Formula; Space group; Theory; Result; experiment
BaPd3Si; Imma; r²SCAN; "formation energy relative to the convex hull 13 meV/atom; crystal binding energy relative to isolated atoms 4.51 eV atom⁻¹; electronic DOS g(EF) 0.42 per eV per atom; band-structure Sommerfeld coefficient γ_band 5.00 mJ/(mol K²); ρ 7.68 g cm⁻³"; -
LaMg2Zn2; I4/mmm; r²SCAN; "formation energy relative to the convex hull 21 meV/atom; crystal binding energy relative to isolated atoms 2.32 eV atom⁻¹; electronic DOS g(EF) 0.85 per eV per atom; band-structure Sommerfeld coefficient γ_band 10.05 mJ/(mol K²); ρ 4.60 g cm⁻³"; -
Ni2AgGa2; P4/mbm; r²SCAN; "formation energy relative to the convex hull 91 meV/atom; crystal binding energy relative to isolated atoms 3.80 eV atom⁻¹; electronic DOS g(EF) 0.44 per eV per atom; band-structure Sommerfeld coefficient γ_band 5.15 mJ/(mol K²); ρ 9.13 g cm⁻³"; -
Ba2AuIn7; P-4m2; r²SCAN; "formation energy relative to the convex hull 35 meV/atom; crystal binding energy relative to isolated atoms 2.96 eV atom⁻¹; electronic DOS g(EF) 0.34 per eV per atom; band-structure Sommerfeld coefficient γ_band 8.1 mJ/(mol K²); ρ 7.26 g cm⁻³; heat of formation with spin-orbit effects included -0.533 eV atom⁻¹"; -
RhPtZn2; P4/mmm; r²SCAN; "formation energy relative to the convex hull 18 meV/atom; crystal binding energy relative to isolated atoms 4.08 eV atom⁻¹; electronic DOS g(EF) 0.25 per eV per atom; band-structure Sommerfeld coefficient γ_band 2.40 mJ/(mol K²); ρ 13.04 g cm⁻³; heat of formation with spin-orbit effects included -0.545 eV atom⁻¹"; -
VMn5Ga4; P4/mmm; r²SCAN; "formation energy relative to the convex hull 63 meV/atom; crystal binding energy relative to isolated atoms 3.42 eV atom⁻¹; electronic DOS g(EF) 0.45 per eV per atom; band-structure Sommerfeld coefficient γ_band 10.6 mJ/(mol K²); ρ 7.03 g cm⁻³"; -
Ti4C2S; Cmcm; r²SCAN; "formation energy relative to the convex hull 47 meV/atom; crystal binding energy relative to isolated atoms 6.38 eV atom⁻¹; electronic DOS g(EF) 0.55 per eV per atom; band-structure Sommerfeld coefficient γ_band 9.03 mJ/(mol K²); ρ 4.77 g cm⁻³"; -
ScHfZrIn; P4/nmm; r²SCAN; "formation energy relative to the convex hull 71 meV/atom; crystal binding energy relative to isolated atoms 4.86 eV atom⁻¹; electronic DOS g(EF) 0.88 per eV per atom; band-structure Sommerfeld coefficient γ_band 8.28 mJ/(mol K²); ρ 7.96 g cm⁻³; heat of formation with spin-orbit effects included -0.245 eV atom⁻¹"; -
Y4Co3Cu; Pmm2; r²SCAN; "formation energy relative to the convex hull 54 meV/atom; crystal binding energy relative to isolated atoms 4.41 eV atom⁻¹; electronic DOS g(EF) 0.56 per eV per atom; band-structure Sommerfeld coefficient γ_band 10.64 mJ/(mol K²); ρ 5.87 g cm⁻³"; -
MoPdPt6; P4/mmm; r²SCAN; "formation energy relative to the convex hull 0.0 meV/atom; crystal binding energy relative to isolated atoms 5.68 eV atom⁻¹; electronic DOS g(EF) 0.87 per eV per atom; band-structure Sommerfeld coefficient γ_band 16.48 mJ/(mol K²); ρ 18.79 g cm⁻³; heat of formation with spin-orbit effects included -0.193 eV atom⁻¹"; -
CeMgZn2; Fm-3m; r²SCAN; "formation energy relative to the convex hull 0.0 meV/atom; crystal binding energy relative to isolated atoms 2.46 eV atom⁻¹; electronic DOS g(EF) 0.70 per eV per atom; band-structure Sommerfeld coefficient γ_band 6.64 mJ/(mol K²); ρ 5.81 g cm⁻³"; Sommerfeld coefficient = 18 mJ/(mol K²) (polycrystal, antiferromagnetic Kondo-lattice compound, fit includes magnon T^3 term, specific heat)
BaLa3Se4; P6_3/mmc; r2SCAN+rVV10; "formation energy relative to the convex hull 25 meV/atom; crystal binding energy relative to isolated atoms 5.49 eV atom⁻¹; electronic DOS g(EF) 0.54 per eV per atom; band-structure Sommerfeld coefficient γ_band 10.16 mJ/(mol K²); ρ 6.08 g cm⁻³"; -
Y3PtIn3Sn2; P-62m; r²SCAN; "formation energy relative to the convex hull 24 meV/atom; crystal binding energy relative to isolated atoms 4.32 eV atom⁻¹; electronic DOS g(EF) 0.49 per eV per atom; band-structure Sommerfeld coefficient γ_band 10.44 mJ/(mol K²); ρ 7.90 g cm⁻³; heat of formation with spin-orbit effects included -0.793 eV atom⁻¹"; -
CePdZn; Pnma; r²SCAN; "formation energy relative to the convex hull 0.0 meV/atom; crystal binding energy relative to isolated atoms 3.86 eV atom⁻¹; electronic DOS g(EF) 1.07 per eV per atom; band-structure Sommerfeld coefficient γ_band 7.59 mJ/(mol K²); ρ 8.32 g cm⁻³"; -
NbVSnC; P-3m1; r²SCAN; "formation energy relative to the convex hull 34 meV/atom; crystal binding energy relative to isolated atoms 5.92 eV atom⁻¹; electronic DOS g(EF) 0.52 per eV per atom; band-structure Sommerfeld coefficient γ_band 4.92 mJ/(mol K²); ρ 7.73 g cm⁻³; heat of formation with spin-orbit effects included -0.424 eV atom⁻¹"; -
Ti3TaGa2N2; P3m1; r²SCAN; "formation energy relative to the convex hull 59 meV/atom; crystal binding energy relative to isolated atoms 5.84 eV atom⁻¹; electronic DOS g(EF) 0.45 per eV per atom; band-structure Sommerfeld coefficient γ_band 8.48 mJ/(mol K²); ρ 7.80 g cm⁻³; heat of formation with spin-orbit effects included -1.180 eV atom⁻¹"; -